DFT results

Task: estimate the r²SCAN result for Ba2Pd6InSn (space group #12).
Answer: plasma frequency 3.00 eV, rms Fermi velocity 4.77 ×10⁵ m/s, resistivity times mean free path 28.2 ×10⁻¹⁶ Ω m², lowest plasma frequency 2.47 eV, highest plasma frequency 3.26 eV and resistivity times mean free path along best axis 24.1 ×10⁻¹⁶ Ω m²

Q: What does r²SCAN give for Ba3RhZn2 (space group Pnma)?
A: The plasma frequency is 1.70 eV, the rms Fermi velocity is 2.21 ×10⁵ m/s, the resistivity times mean free path is 42.1 ×10⁻¹⁶ Ω m², the lowest plasma frequency is 1.34 eV, the highest plasma frequency is 2.24 eV and the resistivity times mean free path along best axis is 27.4 ×10⁻¹⁶ Ω m².

Task: estimate the r²SCAN result for V6CrSi (space group #200).
Answer: plasma frequency 2.19 eV, rms Fermi velocity 2.17 ×10⁵ m/s, resistivity times mean free path 24.6 ×10⁻¹⁶ Ω m² and spin polarisation of current 50 %

Task: estimate the r²SCAN result for Ag2CuSiS4 (space group #82).
Answer: plasma frequency 1.61 eV, rms Fermi velocity 1.77 ×10⁵ m/s, resistivity times mean free path 38.3 ×10⁻¹⁶ Ω m², lowest plasma frequency 1.52 eV, highest plasma frequency 1.65 eV and resistivity times mean free path along best axis 35.3 ×10⁻¹⁶ Ω m²

Task: estimate the r²SCAN result for Pt12AgZn3 (space group P4/mmm).
Answer: plasma frequency 5.21 eV, rms Fermi velocity 4.36 ×10⁵ m/s, resistivity times mean free path 8.82 ×10⁻¹⁶ Ω m², lowest plasma frequency 5.05 eV, highest plasma frequency 5.29 eV and resistivity times mean free path along best axis 8.45 ×10⁻¹⁶ Ω m²

Task: estimate the r²SCAN result for Fe3Pd13 (space group #38).
Answer: plasma frequency 4.91 eV, rms Fermi velocity 4.68 ×10⁵ m/s, resistivity times mean free path 12.2 ×10⁻¹⁶ Ω m², lowest plasma frequency 4.68 eV, highest plasma frequency 5.10 eV and resistivity times mean free path along best axis 11.0 ×10⁻¹⁶ Ω m²

Task: estimate the r²SCAN result for L21 PrAg2In.
Answer: plasma frequency 4.37 eV, rms Fermi velocity 7.01 ×10⁵ m/s and resistivity times mean free path 18.7 ×10⁻¹⁶ Ω m²

Q: What does r²SCAN give for RhCuGe (space group #129)?
A: The plasma frequency is 4.08 eV, the rms Fermi velocity is 7.97 ×10⁵ m/s, the resistivity times mean free path is 24.8 ×10⁻¹⁶ Ω m², the lowest plasma frequency is 3.30 eV, the highest plasma frequency is 4.42 eV and the resistivity times mean free path along best axis is 21.7 ×10⁻¹⁶ Ω m².

Task: estimate the r²SCAN result for Y2RhIrSi2 (space group Pmc21).
Answer: plasma frequency 2.69 eV, rms Fermi velocity 3.77 ×10⁵ m/s, resistivity times mean free path 27.2 ×10⁻¹⁶ Ω m², lowest plasma frequency 2.27 eV, highest plasma frequency 3.13 eV and resistivity times mean free path along best axis 19.6 ×10⁻¹⁶ Ω m²

Task: estimate the r²SCAN result for NaSrB12 (space group #225).
Answer: plasma frequency 3.89 eV, rms Fermi velocity 7.43 ×10⁵ m/s and resistivity times mean free path 24.3 ×10⁻¹⁶ Ω m²

Q: What does r²SCAN give for BaRhZn2Ga (space group #123)?
A: The plasma frequency is 2.89 eV, the rms Fermi velocity is 3.83 ×10⁵ m/s, the resistivity times mean free path is 26.5 ×10⁻¹⁶ Ω m², the lowest plasma frequency is 2.69 eV, the highest plasma frequency is 3.26 eV and the resistivity times mean free path along best axis is 22.9 ×10⁻¹⁶ Ω m².

Task: estimate the r²SCAN result for NiAu5Zn6 (space group #71).
Answer: plasma frequency 7.75 eV, rms Fermi velocity 11.2 ×10⁵ m/s, resistivity times mean free path 9.48 ×10⁻¹⁶ Ω m², lowest plasma frequency 7.34 eV, highest plasma frequency 8.03 eV and resistivity times mean free path along best axis 8.93 ×10⁻¹⁶ Ω m²

Task: estimate the r²SCAN+rVV10 result for thorium monoselenide (space group #225).
Answer: plasma frequency 5.44 eV, rms Fermi velocity 6.59 ×10⁵ m/s and resistivity times mean free path 11.4 ×10⁻¹⁶ Ω m²

Q: What does r²SCAN give for NdMgPt (space group P-62m)?
A: The plasma frequency is 3.44 eV, the rms Fermi velocity is 3.48 ×10⁵ m/s, the resistivity times mean free path is 15.9 ×10⁻¹⁶ Ω m², the lowest plasma frequency is 2.94 eV, the highest plasma frequency is 4.27 eV and the resistivity times mean free path along best axis is 10.9 ×10⁻¹⁶ Ω m².

Task: estimate the r²SCAN result for Sc5TiAg4 (space group #123).
Answer: plasma frequency 3.19 eV, rms Fermi velocity 3.29 ×10⁵ m/s, resistivity times mean free path 17.6 ×10⁻¹⁶ Ω m², lowest plasma frequency 1.88 eV, highest plasma frequency 3.68 eV and resistivity times mean free path along best axis 13.9 ×10⁻¹⁶ Ω m²

Task: estimate the r²SCAN result for CaPtZnGa2 (space group #44).
Answer: plasma frequency 5.97 eV, rms Fermi velocity 7.77 ×10⁵ m/s, resistivity times mean free path 11.3 ×10⁻¹⁶ Ω m², lowest plasma frequency 5.68 eV, highest plasma frequency 6.25 eV and resistivity times mean free path along best axis 9.94 ×10⁻¹⁶ Ω m²

Task: estimate the r²SCAN result for Y2Nb3Ge4 (space group P21/c).
Answer: plasma frequency 2.40 eV, rms Fermi velocity 2.99 ×10⁵ m/s, resistivity times mean free path 26.8 ×10⁻¹⁶ Ω m², lowest plasma frequency 2.23 eV, highest plasma frequency 2.61 eV and resistivity times mean free path along best axis 22.5 ×10⁻¹⁶ Ω m²

Task: estimate the r²SCAN result for Hf3Co2Zn (space group P4/mmm).
Answer: plasma frequency 2.55 eV, rms Fermi velocity 3.61 ×10⁵ m/s, resistivity times mean free path 30.0 ×10⁻¹⁶ Ω m², lowest plasma frequency 0.91 eV, highest plasma frequency 3.05 eV and resistivity times mean free path along best axis 21.3 ×10⁻¹⁶ Ω m²

Task: estimate the r²SCAN result for nickel monophosphide (space group #61).
Answer: plasma frequency 2.56 eV, rms Fermi velocity 3.33 ×10⁵ m/s, resistivity times mean free path 26.6 ×10⁻¹⁶ Ω m², lowest plasma frequency 2.34 eV, highest plasma frequency 2.84 eV and resistivity times mean free path along best axis 23.3 ×10⁻¹⁶ Ω m²

Q: What does r²SCAN give for Ti2WGa2 (space group #127)?
A: The plasma frequency is 3.99 eV, the rms Fermi velocity is 4.09 ×10⁵ m/s, the resistivity times mean free path is 13.1 ×10⁻¹⁶ Ω m², the lowest plasma frequency is 3.54 eV, the highest plasma frequency is 4.77 eV and the resistivity times mean free path along best axis is 9.59 ×10⁻¹⁶ Ω m².

Task: estimate the r²SCAN result for CaCu6Ga12 (space group R-3m).
Answer: plasma frequency 4.79 eV, rms Fermi velocity 7.30 ×10⁵ m/s, resistivity times mean free path 16.8 ×10⁻¹⁶ Ω m², lowest plasma frequency 3.94 eV, highest plasma frequency 5.16 eV and resistivity times mean free path along best axis 14.8 ×10⁻¹⁶ Ω m²

Q: What does r²SCAN give for SrLaPtAu (space group #38)?
A: The plasma frequency is 4.04 eV, the rms Fermi velocity is 4.81 ×10⁵ m/s, the resistivity times mean free path is 15.3 ×10⁻¹⁶ Ω m², the lowest plasma frequency is 3.46 eV, the highest plasma frequency is 4.47 eV and the resistivity times mean free path along best axis is 13.0 ×10⁻¹⁶ Ω m².

Q: What does r²SCAN+rVV10 give for Pd3SnTe (space group #59)?
A: The plasma frequency is 4.52 eV, the rms Fermi velocity is 5.93 ×10⁵ m/s, the resistivity times mean free path is 16.7 ×10⁻¹⁶ Ω m², the lowest plasma frequency is 1.97 eV, the highest plasma frequency is 5.39 eV and the resistivity times mean free path along best axis is 11.8 ×10⁻¹⁶ Ω m².

Q: What does r²SCAN give for ScZrAg6 (space group #12)?
A: The plasma frequency is 3.85 eV, the rms Fermi velocity is 4.73 ×10⁵ m/s, the resistivity times mean free path is 16.8 ×10⁻¹⁶ Ω m², the lowest plasma frequency is 2.86 eV, the highest plasma frequency is 4.69 eV and the resistivity times mean free path along best axis is 11.7 ×10⁻¹⁶ Ω m².

Q: What does r²SCAN give for Y2Au3Ga5 (space group #115)?
A: The plasma frequency is 5.13 eV, the rms Fermi velocity is 7.78 ×10⁵ m/s, the resistivity times mean free path is 15.6 ×10⁻¹⁶ Ω m², the lowest plasma frequency is 4.20 eV, the highest plasma frequency is 5.53 eV and the resistivity times mean free path along best axis is 13.6 ×10⁻¹⁶ Ω m².

Q: What does r²SCAN give for Co4Ni2Rh3 (space group C2/m)?
A: The plasma frequency is 4.98 eV, the rms Fermi velocity is 3.46 ×10⁵ m/s, the resistivity times mean free path is 8.58 ×10⁻¹⁶ Ω m², the lowest plasma frequency is 4.59 eV, the highest plasma frequency is 5.18 eV and the resistivity times mean free path along best axis is 7.40 ×10⁻¹⁶ Ω m².

Q: What does r²SCAN+rVV10 give for Li4Eu3Bi4 (space group #71)?
A: The plasma frequency is 1.94 eV, the rms Fermi velocity is 3.32 ×10⁵ m/s, the resistivity times mean free path is 52.9 ×10⁻¹⁶ Ω m², the lowest plasma frequency is 1.01 eV, the highest plasma frequency is 2.75 eV and the resistivity times mean free path along best axis is 34.5 ×10⁻¹⁶ Ω m².

Q: What does r²SCAN give for Y8As3PSe4 (space group #166)?
A: The plasma frequency is 4.34 eV, the rms Fermi velocity is 7.11 ×10⁵ m/s, the resistivity times mean free path is 19.4 ×10⁻¹⁶ Ω m², the lowest plasma frequency is 3.88 eV, the highest plasma frequency is 4.55 eV and the resistivity times mean free path along best axis is 17.8 ×10⁻¹⁶ Ω m².

Q: What does r²SCAN give for Pt6Cu2Al (space group #136)?
A: The plasma frequency is 3.99 eV, the rms Fermi velocity is 4.11 ×10⁵ m/s, the resistivity times mean free path is 14.2 ×10⁻¹⁶ Ω m², the lowest plasma frequency is 3.90 eV, the highest plasma frequency is 4.04 eV and the resistivity times mean free path along best axis is 13.7 ×10⁻¹⁶ Ω m².

Task: estimate the r²SCAN result for Ca3Zn8In3 (space group #71).
Answer: plasma frequency 4.68 eV, rms Fermi velocity 6.56 ×10⁵ m/s, resistivity times mean free path 16.1 ×10⁻¹⁶ Ω m², lowest plasma frequency 4.14 eV, highest plasma frequency 5.51 eV and resistivity times mean free path along best axis 11.8 ×10⁻¹⁶ Ω m²

Task: estimate the r²SCAN result for Zr2Co3Ge2 (space group #160).
Answer: plasma frequency 1.79 eV, rms Fermi velocity 1.74 ×10⁵ m/s, resistivity times mean free path 28.1 ×10⁻¹⁶ Ω m², lowest plasma frequency 1.66 eV, highest plasma frequency 1.85 eV and resistivity times mean free path along best axis 26.4 ×10⁻¹⁶ Ω m²

Q: What does r²SCAN give for LaYAl (space group #107)?
A: The plasma frequency is 3.05 eV, the rms Fermi velocity is 3.92 ×10⁵ m/s, the resistivity times mean free path is 21.9 ×10⁻¹⁶ Ω m², the lowest plasma frequency is 2.40 eV, the highest plasma frequency is 3.33 eV and the resistivity times mean free path along best axis is 19.0 ×10⁻¹⁶ Ω m².